First-principles data

Mg2ZnTeO6 (R3) was studied in DFT (r2SCAN), where its electron density of states mass equals 0.38 m_e, its effective density of conduction states at 300 K equals 6e+18 per cm³, its distance to the next conduction band equals 4.36 eV, its hole mass equals 3.1 m_e, its hole density of states mass equals 5.1 m_e and its effective density of valence states at 300 K equals 2.9e+20 per cm³.

La2Cu4AlGe3 (P-4m2) was studied in DFT (r2SCAN), where its quadrupole coupling size (Al) equals 11.0 MHz and its highest NQR line (Al) equals 3.30 MHz.

MgZrCuZn (F-43m) was studied in DFT (r2SCAN), where its elastic constant (C11) equals 145 GPa, its elastic constant (C12) equals 77.9 GPa and its elastic constant (C44) equals 73.8 GPa.

InAlS3 (R3c) (-3% axial strain in the [0001] direction) was studied in optB88-vdW, where its computed band gap equals 1.58 eV.

Te2S5 (P2_12_12_1) was studied in r²SCAN+rVV10, where its density equals 3.90 g/cm³, its energy above competing phases equals 43 meV/atom and its cohesive energy equals 2.87 eV/atom.

K17Fe5O16 (Cm) was studied in r²SCAN+U, where its electron mass (at 10° from the normal to the bc plane) equals 0.54 m_e, its electron mass (at 10° from c) equals 0.55 m_e and its electron mass (along b) equals 0.63 m_e.

KMg2(HPO4)(PO4)·15H2O (P1) was studied in r²SCAN+rVV10, where its volume equals 8.4 Å³ per atom.

Within r²SCAN+rVV10, C12H14Cr2N2O7 (P2_1) is found to have a volume of 9.8 Å³ per atom.